Computed values

Calculations on IrAlS [Pmn21, no. 31] with PBEsol yield a unit cell volume (6 atoms) of 95.74 Å³. Calculations on Ti3Os [Immm] with HSE06 yield a volume of the conventional unit cell (8 atoms) of 125.7 Å³ and a volume per atom of 15.71 Å³. With HSE06, we obtain for InGa2Al2Sb5 [I-4m2, no. 119] a conventional cell volume (20 atoms) of 605.7 Å³. With PBEsol, we obtain for V2CuNi5 [Cmmm] (remark: doubtful: it relaxed to a cell whose proportions differ from the given one's by over 8%) a volume of the conventional unit cell of 174.5 Å³ and a number of atoms in the cell of 16. Calculations on SrZnV(PO4)2 [P-1] with r2SCAN+U yield a unit cell volume (Z = 2) of 314.1 Å³. With r2SCAN, we obtain for CsSnBi [Cmc21, no. 36] a unit cell volume (24 atoms) of 1058 Å³. Calculations on BaMg6Al2 [P4/mmm, no. 123] with PBEsol yield a volume of the conventional unit cell (9 atoms) of 222.4 Å³. Calculations on Cu4P6N12O [I-43m, no. 217] with PBEsol yield a volume of the unit cell (46 atoms) of 507.2 Å³. Calculations on Se [P3121] with r2SCAN (remark: doubtful: it relaxed to a cell whose proportions differ from the given one's by over 8%) yield a cell volume V of 86.52 Å³ and a number of atoms in the cell of 3. With LAK, we obtain for Sr2CaPbO [P4/mmm, no. 123] a volume of the unit cell of 134.9 Å³ and a number of atoms in the cell of 5. Calculations on Al6P5As [Cm, no. 8] with r2SCAN yield a unit cell volume (24 atoms) of 500.6 Å³. With HSE06, we obtain for LuZnPO [R-3m, no. 166] a conventional cell volume (hexagonal axes, Z = 6) of 384.1 Å³ and a volume per atom of 16.00 Å³.